VZrTiSe6 (No. 146) / r²SCAN (remark: another spin order may be lower) / magnetic moment: 1.13 μB per formula unit
In2Sr3As4 (No. 58) / r²SCAN / total magnetic moment: 0.00 μB per formula unit
calcite-type FeBO3 / r2SCAN+D3 (remark: D3 may have made this false; in its own antiferromagnetic order) / total spin moment: 0.00 μB per formula unit
Be3Mg2Cs2F12 (No. 198) / r²SCAN / total spin moment: 0.00 μB/formula unit
Bi3LaO2Se4 (No. 160) / HSE06+D3 / net magnetic moment: 0.00 μB/formula unit
Td-NbIrTe4 (Pmn21) / r2SCAN+rVV10 / magnetic moment: 0.00 μB per formula unit
BiTlS2 (No. 166) / r²SCAN / magnetic moment: 0.00 μB/formula unit
MnTe (No. 194) / GGA-PBE (remark: not the ground state) / total magnetic moment: 4.14 μB per formula unit
Tl23Cd(P2O7)6 (R3) / r²SCAN / magnetic moment: 0.00 μB/formula unit
LiCu3BeBF12 (No. 1) / r2SCAN+rVV10 / total spin moment: 0.00 μB/formula unit
Zr2HfSe6 (No. 164) / r²SCAN / total spin moment: 0.00 μB per formula unit
InNb2C MAX phase / r²SCAN / magnetic moment: 0.00 μB/formula unit
Si53Sb (No. 216) / HSE / net magnetic moment: 0.00 μB per formula unit
Ti3ScN4 (No. 65) / r²SCAN / magnetic moment: 0.00 μB/formula unit
Nb2Fe2Hg2O9 (No. 165) / r²SCAN / net magnetic moment: 0.01 μB per formula unit
KCaCrF6 (P321) / r²SCAN (remark: another spin order may be lower) / net magnetisation: 3.00 μB per formula unit
NiSiB2O6 (C2/c) / r2SCAN+U / total spin moment per formula unit: 0.00 μB
CoRu7 (No. 47) / r²SCAN (remark: another spin order may be lower) / total magnetic moment: 2.15 μB per formula unit
AgGdTe2 (No. 113) / r2SCAN+rVV10 / total spin moment per formula unit: 0.00 μB
RhPtFeGe (No. 216) / MS-PBEl (remark: another spin order may be lower) / magnetic moment: 2.97 μB per formula unit
AlZnLa2I (No. 186) / GGA-PBE / magnetic moment per formula unit: 0.00 μB
CrAsTe3 (R3m) / r2SCAN+rVV10 / magnetic moment: 0.00 μB/formula unit
Y10FeTl3 (P63/mmc) / GGA-PBE / total spin moment per formula unit: 0.00 μB
CoCs3Cl5 (No. 140) / r2SCAN+U+rVV10 / magnetic moment: 3.00 μB/formula unit